Crystal; Space group; Functional; Remark; Result
AlSi3O2N4H; Amm2; r2SCAN; -; "density 3.04 g/cm3; cohesive energy Ec 5.71 eV atom⁻¹"
LaInAlGe2; P3m1; PBEsol; -; "density 5.965 g/cm3; average distance from each atom to its closest neighbor 2.747 Å; lattice constant a 4.458 Å; lattice parameter c 6.889 Å; mean bond length between the La site and its 6 nearest neighbours 3.127 Å"
Ge24Te57Se19 glass; -; r²SCAN+rVV10; a learned potential made the glass; "density 5.131 g/cm3; elastic modulus 19.430 GPa; mean coordination number (MCN) 2.533; average nearest-neighbor bond length 2.603 Å; ΔE_form -0.003 eV atom⁻¹"
Nb2Ga3; P-1; r2SCAN; -; "density 8.002 g/cm3; average distance from each atom to its closest neighbor 2.705 Å; lattice constant a 3.640 Å; b 5.028 Å; lattice parameter c 5.160 Å; mean bond length between the Nb site and its 9 nearest neighbours 2.813 Å"